K2U7O22 (space group Pbam) / DFT-r2SCAN / mean Bader charge (K): 0.91 e / mean Bader charge (U): 3.03 e / mean Bader charge (O): -1.05 e
monoclinic Na₂TiSi₄O₁₁·2H₂O (space group P2₁/c) / DFT-r2SCAN / mean Bader charge (Na): 0.89 e / mean Bader charge (Ti): 2.46 e / mean Bader charge (H): 0.62 e / mean Bader charge (Si): 3.34 e / mean Bader charge (O): -1.55 e